Simulation summary

shandite Co3InSnS2 by r²SCAN -> band edge's slope at 300 K (conduction edge at a fixed lattice) -0.12 meV/K, band edge's zero point shift (conduction edge at a fixed lattice) -21 meV, band edge's shift at 300 K (conduction edge at a fixed lattice) -46 meV